Simulation summary

According to DFT-PBEsol, CdPb₅S₂Se₄ (P1) has a θ_D from the mean sound velocity of 197.2 K.

According to DFT-PBEsol, Cr₃WCu₄Al₄ (I4mm) has a bulk modulus K of 174 GPa.

At the DFT-r2SCAN level, the (100) facet of MgMnGe (P4/nmm) (t_film = 3.8 Å) shows a density of states N(E) averaged over approximately E_F ± 0.2 eV of 0.599 states/eV per atom, a spin polarization ratio near the Fermi energy of -10.77 % and a maximum atom-resolved spin moment of 3.490 μ_B.

At the DFT-PBEsol level, CaLaBiZrO₆ (R3) shows a calculated E_gap of 3.32 eV.

According to DFT-r2SCAN, MgAg5Au4 (P-1) has a formation energy per atom of -0.17 eV per atom.

At the DFT-HSE06 level, Cd₂GeSiAs₄ (I-4) shows an electronic dielectric constant of 11.4, a refractive index n of 3.38, a Δn of 0.023, a reflectance R (hν < E_g) of 0.296 and an electronic polarisability of 36.0 Å³ per formula unit.

At the r2SCAN+U level, MnGaIrO₆ (C2/c) (absolute temperature 600 K) shows a median heat-carrier speed in the least thermally conductive direction of 1.9 km/s and a median τ of heat-carrying phonons along the direction of lowest κ of 5.8 ps.

At the r2SCAN+rVV10 with HSE06 band edges level, cubic potassium hexachloroplatinate (110) contacted by fcc aluminum (110) (remark: this method failed a lab check: a barrier's change between two metals on one substrate) shows a Schottky barrier height for electrons of 0.291 eV and a Schottky barrier height for holes of 2.63 eV.

According to DFT-HSE06, SrB₂S₄ (P2₁/c) has a calculated minimum direct band gap of 3.82 eV.

At the DFT-r2SCAN level, ScPdZn₄ (F-43m) shows a C_abs/V of a small sphere in water (400–700 nm) of 14 μm²/μm³ and a C_abs/V of a small sphere in water (700–1350 nm) of 2.8 μm²/μm³.

At the DFT-HSE06 level, GeSi11As (Cm) shows a calculated E_gap of 0.72 eV.

According to DFT-r2SCAN, PdAu₂Sn₃ (R-3c) has a density of states N(E) averaged over approximately E_F ± 0.4 eV of 0.345 states/eV per atom.

According to r2SCAN+D3(BJ), Hf₂SnTe₆ (C2/m) (keeping the Hf₂VTe₆ lattice) has a density of states N(E) averaged over approximately E_F ± 0.2 eV of 0.308 states/eV per atom, a Hill shear modulus of 16.84 GPa, a modulus of elasticity (Hill average) of 43.74 GPa and a Poisson's ratio (Voigt–Reuss–Hill average) of 0.298.

According to r2SCAN with HSE06 band edges, an Yᵢ center in YF₃ (P6₃/m) has a number of unpaired electrons per defect of charge +3 of 0.00, a number of unpaired electrons per defect of charge +2 of 1, a number of unpaired electrons per defect of charge +1 of 2, a number of unpaired electrons per defect of charge 0 of 1, a number of unpaired electrons per defect of charge -1 of 0.00 and a number of unpaired electrons per defect of charge -3 of 0.00.

According to DFT-r2SCAN, Fe₃Co₂Ga₃ (Cmmm) has an atomic volume of 12.0 A^3/atom.

According to r2SCAN+rVV10, HfZrBi₄ (P2/m) has a 450 nm reflectance of 54 %, a 550 nm reflectance of 57 %, a 633 nm reflectance of 59 % and a 650 nm reflectance of 58 %.

According to r2SCAN+U, NiInGaF₆ (P312) has a bulk modulus K of 43 GPa.

At the DFT-PBEsol level, a Bi_Sb center (4-fold site) in LaCu₂Sb₂ (Cmme) (1 of 12 replaced) shows a density of states N(E) averaged over approximately E_F ± 0.4 eV of 0.308 states/eV per atom.

According to DFT-r2SCAN, Ag3SiF7 (Cm) (remark: signs depend on the cell's orientation) has a piezoelectric stress coefficient e31 of -0.01 C m⁻², a piezoelectric stress coefficient e32 of -0.17 C m⁻², a piezoelectric stress coefficient e33 of -0.35 C m⁻² and a piezoelectric stress coefficient e35 of 0.25 C m⁻².

According to DFT-HSE06, NaEuCl₄ (P2/c) has a calculated minimum direct band gap of 1.99 eV.

At the DFT-PBEsol level, Pb3Hg2S2Te3 (Cm) shows an atomic volume of 28.4 A^3/atom.

At the DFT-r2SCAN level, Gd₂Co₃Zn₁₄ (R-3m) shows a magnetization M of 0.00 μ_B/atom.

According to DFT-r2SCAN, spinel ZnGa₂O₄ ((001)-plane biaxial strain: +1.5%) (remark: doubtful) has a hole conductivity effective mass (directional harmonic mean) of 1.622 m₀.

At the r2SCAN+rVV10 level, 1L-MoSi₂N₄ on an yttrium (0001) electrode shows an unrelaxed work of separation W_sep of 0.773 J m⁻², an equilibrium interlayer distance d_eq of 2.51 Å, a contact work function of 3.17 eV and a VL shift on addition of the two-dimensional layer of 0.132 eV.

According to r2SCAN with HSE06 band edges, a Na_Sb center in monoclinic NaSbS₂ (C2/c) (under the most favorable growth conditions for the defect) (remark: further charges may be stable) has a formation energy with the Fermi level at midgap of -0.61 eV.

According to DFT-r2SCAN, Sc₂Mg₃Ag₃ (R3m) has a shear modulus of 27.6 GPa, an E of 73.0 GPa, a Poisson's ratio ν of 0.32, a volumetric mass density of 5.16 g cm⁻³, a bulk modulus (K) of 68.9 GPa and a universal elastic anisotropy index of 2.2.

According to DFT-r2SCAN, a neutral V_Cu center in CuGaCl₄ (P-42c) (Cu-rich chemical potentials) has an energy of formation of 0.12 eV.

At the r2SCAN+U+rVV10 level, Na₂GaTiCl₆ (P1) shows a m_e* at 14° from c of 3.6 m₀, a conduction-band effective mass 16° off the ac-plane normal of 8.4 m₀ and a m_n* at 22° to the bc-plane normal of 12 m₀.

According to r2SCAN + spin-orbit coupling, n-type carriers in TiSnS₃ (Pnma) (remark: The undoped crystal's own electrons and holes change the coefficient by 10 μV/K or more up to 10¹⁹ per cm³ at 600 K and up to 10²⁰ at 900 K, and the second set's often at heavier doping and lower temperature too. Those values, of which some even have their sign reversed, hang on the gap, and on giving electrons and holes the same relaxation time. r2SCAN usually makes a gap too narrow. HSE06 gives these bands a gap of 0.82 eV) has a Seebeck coefficient at 900 K and a carrier concentration of 1e+18 cm⁻³ of 44 μV/K, a Seebeck coefficient at 900 K and a carrier concentration of 1e+19 cm⁻³ of -9 μV/K, a Seebeck coefficient at 900 K and a carrier concentration of 1e+20 cm⁻³ of -273 μV/K and a Seebeck coefficient at 900 K and a carrier concentration of 1e+21 cm⁻³ of -170 μV/K.

At the DFT-PBEsol level, FeCo₃N (Pm-3m) (-1.2% strain applied along the [110] axis) shows an energy difference ΔE with respect to the unstrained lattice of 1.366 meV/atom and an axial stress under uniaxial loading (tensile positive) of -3.630 GPa.

As measured, V2O5 (Pmmn) has a refractive index of 2.42. According to r2SCANh, of the electrons alone, at long wavelengths, V₂O₅ (P2₁/c) has a refractive index n of 2.186 and a Δn of 0.356.

According to ωB97X, Na5CuSbAs (R3m) has a calculated E_gap of 4.87 eV.